At the r2SCAN level, AcAgO$_3$ (space group Pm$\bar{3}$m, No. 221) shows a net magnetic moment of 0.00 μB per formula unit.